Calculated properties

| Crystal | Space group | Functional | Average volume per atom [Å³ per atom] |
|---|---|---|---|
| SiOCl2 | P-1 | r²SCAN+rVV10 | 22.3 |